Computed values

| formula | space group | functional | remark | result |
|---|---|---|---|---|
| AgGa | Pmmn | r2SCAN meta-GGA | - | conventional cell volume 67.84 Å³; number of formula units Z 2 |
| Ta₂Nb₄PtAl intermetallic | #47 | r2SCAN meta-GGA | - | unit cell volume (Z = 1) 138.3 Å³; volume per atom 17.29 Å³ |
| Pt2AuCu5 | I4/mmm | r²SCAN+SOC | - | unit cell volume (Z = 2) 212.3 Å³; volume per atom 13.27 Å³ |
| ZrV₂Mn intermetallic | #71 | HSE06 hybrid DFT | - | cell volume (8 atoms) 116.3 Å³ |
| Be4FeGe | F-43m | DFT (PBEsol) | - | unit cell volume 211.2 Å³; number of formula units Z 4 |
| full-Heusler Ba₂AuSb | - | DFT-LDA | - | unit-cell volume (Z = 4) 518.2 Å³ |
| sodium scandium bromide (Na₃ScBr₆) | #225 | r²SCAN+rVV10 | - | unit cell volume 1253 Å³; number of atoms in the cell 40 |
| rubidium cadmium hydride (Rb₃CdH₅) | #140 | PET-MAD-S 1.6 (machine-learned potential) | - | cell volume 758.1 Å³; number of formula units Z 4 |
| CuAu-ordered InGaP₂ | #115 | DFT-LDA | - | unit cell volume (4 atoms) 88.82 Å³; volume per atom 22.21 Å³ |
| hafnium tin oxide (HfSnO₄) | #65 | DFT (PBEsol) | - | volume of the unit cell (12 atoms) 148.4 Å³ |
| rubidium lithium iridium iodide (Rb₂LiIrI₆) | #164 | vdW-DF2 | - | unit cell volume (10 atoms) 411.4 Å³ |
| As5 B2 In4 Sb1 | #156 | DFT (PBEsol) | - | unit cell volume 289.3 Å³; number of formula units Z 1 |
| Li2HgBr4 | I-4 | r²SCAN+SOC | - | unit cell volume (14 atoms) 407.6 Å³; volume per atom 29.12 Å³ |
| vanadium manganese germanide (VMnGe₂) | #4 | r2SCAN meta-GGA | - | conventional cell volume (Z = 2) 115.6 Å³ |
| H8 K2 Si1 Zn1 | #156 | PBE+D3(BJ) | - | unit cell volume (Z = 1) 206.7 Å³ |
| alpha-aluminium oxide hydroxide | - | DFT (PBE) | - | volume of the unit cell (16 atoms) 121.4 Å³ |
| indium gallium aluminum arsenide (InGa₂Al₃As₆) | #157 | PET-MAD-S 1.6 (machine-learned potential) | - | volume of the unit cell 284.9 Å³; number of formula units Z 1; volume per atom 23.74 Å³ |
| titanium niobium nitride (TiNbN₂) | #187 | PET-OMAD-S (machine-learned potential) | - | cell volume 39.46 Å³; number of atoms in the cell 4 |
| Pb5 S2 Se3 | #139 | vdW-DF2 | - | volume of the unit cell (20 atoms) 630.6 Å³ |
| NaCl-type zinc monosulfide | - | r2SCAN meta-GGA | - | volume of the conventional unit cell 129.8 Å³; number of formula units Z 4 |
| actinium arsenide (AcAs) | #225 | r2SCAN meta-GGA | - | volume of the unit cell 267.5 Å³; number of formula units Z 4 |
| β-cristobalite silicon(IV) oxide | #227 | rigid-ion Morse (force field) | - | unit cell volume (24 atoms) 408.3 Å³ |
| Be2 N3 P1 | #36 | r2SCAN meta-GGA | - | cell volume V 187.4 Å³; number of atoms in the cell 24 |
| platinum germanide (Pt₂Ge) | #194 | MACE-MPA-0 (machine-learned potential) | - | unit cell volume (Z = 2) 93.98 Å³ |
| As2 Ca1 Mg2 O8 | #148 | r2SCAN meta-GGA | - | unit cell volume (hexagonal axes, 39 atoms) 450.1 Å³; volume per atom 11.54 Å³ |
| nickel tin germanide (Ni₄Sn₅Ge₃) | #215 | AM05 | - | volume of the unit cell (12 atoms) 217.1 Å³ |
| Co₃NiCu₂ intermetallic | #12 | DFT (PBE) | - | volume of the conventional unit cell (Z = 2) 134.7 Å³ |
| Ge2 Se3 Zn1 | #59 | r2SCAN meta-GGA | - | unit-cell volume 297.7 Å³; number of atoms in the cell 12 |
| C2 Ge1 Pb3 | #156 | DFT (PBE) | - | conventional cell volume (6 atoms) 140.5 Å³ |
| Au2 Ni1 O2 Se2 Sr2 | #139 | r2SCAN meta-GGA | doubtful | cell volume (18 atoms) 322.6 Å³ |
| titanium molybdenum selenide (TiMoSe₄) | #187 | DFT-LDA | - | cell volume (6 atoms) 120.5 Å³; volume per atom 20.08 Å³ |
| tantalum vanadium silicide (Ta₂V₃Si) | #194 | DFT (PBEsol) | - | unit cell volume 171.3 Å³; number of formula units Z 2 |